Computed values

compound	symmetry	method	result
Ba₃Nb₂S₇	#139	r2SCAN+rVV10	interband ε2 (0.5 eV) 0.82; interband ε2 (0.75 eV) 5.1; interband ε2 (1 eV) 15; interband ε2 (1.25 eV) 3.3; interband ε2 (1.5 eV) 0.53; interband ε2 (2 eV) 2.7
Sr2Cu3ZnGa4	P-4m2	r2SCAN	interband ε2 (0.5 eV) 50; interband ε2 (0.75 eV) 31; interband ε2 (1 eV) 30; interband ε2 (1.25 eV) 22; interband ε2 (1.5 eV) 23; interband ε2 (2 eV) 13
Sc₅RuAl₄	#123	r2SCAN	interband ε2 (3 eV) 17; interband ε2 (5 eV) 6.9
Ti₂MnNiPd₂Al₂	#115	r2SCAN	interband ε2 (3 eV) 21; interband ε2 (5 eV) 7.0
CaLaZn2	Fm-3m	r2SCAN	interband ε2 (3 eV) 4.4; interband ε2 (5 eV) 4.3
HfNbCu₂Si₄	#99	r2SCAN	interband ε2 (3 eV) 19; interband ε2 (5 eV) 13
YCu₃Al₂	#191	r2SCAN	interband ε2 (3 eV) 12; interband ε2 (5 eV) 8.1
VCr₂B₆	#191	r2SCAN	interband ε2 (3 eV) 13; interband ε2 (5 eV) 8.8
LaY₃Ni₈	#160	r2SCAN	interband ε2 (3 eV) 16; interband ε2 (5 eV) 7.4
K₃Pd₃P₂	#166	r2SCAN	interband ε2 (3 eV) 2.9; interband ε2 (5 eV) 4.2
AuInTe	#156	r2SCAN+rVV10	interband ε2 (0.5 eV) 4.1; interband ε2 (0.75 eV) 14; interband ε2 (1 eV) 39; interband ε2 (1.25 eV) 38; interband ε2 (1.5 eV) 35; interband ε2 (2 eV) 22
Rh2TaAl	I4/mmm	r2SCAN	interband ε2 (3 eV) 24; interband ε2 (5 eV) 14
Ti3Zn	Pm-3m	r2SCAN	interband ε2 (3 eV) 17; interband ε2 (5 eV) 6.7
La₂ZrIr₄Ge₃	#115	r2SCAN	interband ε2 (0.5 eV) 37; interband ε2 (0.75 eV) 31; interband ε2 (1 eV) 26; interband ε2 (1.25 eV) 19; interband ε2 (1.5 eV) 16; interband ε2 (2 eV) 14
Sc₄Pd₂Cu	#166	r2SCAN	interband ε2 (0.5 eV) 102; interband ε2 (0.75 eV) 55; interband ε2 (1 eV) 30; interband ε2 (1.25 eV) 20; interband ε2 (1.5 eV) 12; interband ε2 (2 eV) 8.9
Ti₂AlN	#166	r2SCAN	interband ε2 (3 eV) 15; interband ε2 (5 eV) 11